Simulation summary

HSE06 hybrid DFT gives DyAg₃Ga₂ (P6/mmm) a net spin moment of 0.74 μ_B/atom.
rVV10+SOC gives NbVS₂Se₂ (P3̄m1) (AFM, alternating (0001) planes) a net spin moment of 0.00 μ_B/atom.